When PtNi4V (space group P21/m) is calculated with r2SCAN meta-GGA, the resistivity times mean free path along worst axis is 18.6 ×10⁻¹⁶ Ω m² and the spin polarisation of current is 7 %.
When Ga3Zn4MgCa2 (space group P-4m2) is calculated with r2SCAN meta-GGA, the resistivity times mean free path along worst axis is 15.1 ×10⁻¹⁶ Ω m².
When ScTa2Ru2 (space group Cmcm) is calculated with r2SCAN meta-GGA, the resistivity times mean free path along worst axis is 34.1 ×10⁻¹⁶ Ω m².
When Nb3C2P (space group P63/mmc) is calculated with r2SCAN meta-GGA, the resistivity times mean free path along worst axis is 15.2 ×10⁻¹⁶ Ω m².
We ran r2SCAN meta-GGA on AuMg4Ge (space group P4/mmm) and found that its resistivity times mean free path along worst axis is 16.1 ×10⁻¹⁶ Ω m².
We ran r2SCAN meta-GGA on Rh4WTi5 (space group P4/mmm) and found that its resistivity times mean free path along worst axis is 41.4 ×10⁻¹⁶ Ω m².
When Sr2RhIr (space group Amm2) is calculated with r2SCAN meta-GGA, the resistivity times mean free path along worst axis is 37.7 ×10⁻¹⁶ Ω m².
When AuAg2Ca2 (space group C2/m) is calculated with r2SCAN meta-GGA, the resistivity times mean free path along worst axis is 23.3 ×10⁻¹⁶ Ω m².
We ran r2SCAN meta-GGA on Mg7Ga3 (space group C2/m) and found that its resistivity times mean free path along worst axis is 14.2 ×10⁻¹⁶ Ω m².
We ran r2SCAN meta-GGA on ZnPdIr2Mg2Y3 (space group Amm2) and found that its resistivity times mean free path along worst axis is 21.8 ×10⁻¹⁶ Ω m².
When InIr5Nb4 (space group P4/mmm) is calculated with r2SCAN meta-GGA, the resistivity times mean free path along worst axis is 11.3 ×10⁻¹⁶ Ω m².
When Ba3HfIr2O9 (space group P63/mmc) is calculated with r2SCAN meta-GGA, the resistivity times mean free path along worst axis is 864 ×10⁻¹⁶ Ω m².
We ran r2SCAN meta-GGA on Pt2Ge3 (space group P21/m) and found that its resistivity times mean free path along worst axis is 29.4 ×10⁻¹⁶ Ω m².
We ran r2SCAN meta-GGA on AuY5 (space group C2/m) and found that its resistivity times mean free path along worst axis is 34.9 ×10⁻¹⁶ Ω m² and its spin polarisation of current is -10 %.
When weberite-type Ag2Te2O7 is calculated with r2SCAN meta-GGA, the resistivity times mean free path along worst axis is 448 ×10⁻¹⁶ Ω m².
When La3Pt2Al4 (space group C2/m) is calculated with r2SCAN meta-GGA, the resistivity times mean free path along worst axis is 36.9 ×10⁻¹⁶ Ω m².
We ran r2SCAN meta-GGA on BaFe2P4 (space group I4/mmm) and found that its resistivity times mean free path along worst axis is 27.1 ×10⁻¹⁶ Ω m².
We ran r2SCAN meta-GGA on Ga3ZnAu4Y2 (space group P-4m2) and found that its resistivity times mean free path along worst axis is 20.9 ×10⁻¹⁶ Ω m².
When Zn2Rh9Fe (space group P4/mmm) is calculated with r2SCAN meta-GGA, the resistivity times mean free path along worst axis is 9.90 ×10⁻¹⁶ Ω m² and the spin polarisation of current is 20 %.